Computed values

According to optB86b-vdW, LaRu2GeP in I4mm has a net spin moment of 0.00 μB per atom.
At the r2SCAN meta-GGA level, SrSnN2 in I-42d shows a ΔE_f of -0.49 eV per atom.
According to r2SCAN meta-GGA, Mg2Au3PaO6 in P63/mcm has a V/N of 14.1 Å³ per atom.
According to HSE06 hybrid DFT, K3Cu3Bi2 in R-3m has a calculated smallest valence-to-conduction band separation at the same k-point of 1.74 eV.
At the GW (G₀W₀@r2SCAN) level, Mg3NF3 in Pm-3m shows a calculated electronic band gap of 7.12 eV.
At the DFT (PBE) level, LiNbPtZn in F-43m shows a ΔE_f of -0.46 eV per atom.
According to DFT (PBEsol), RuIr in P-3m1 has a lattice constant a of 2.711 Å, a cell parameter along the c axis of 8.621 Å, a D_calc of 17.76 g/cm3 and an average distance from each atom to its closest neighbor of 2.628 Å.
According to r2SCAN meta-GGA, CsRuO3 in Pbcm has a V/N of 20.3 Å³ per atom.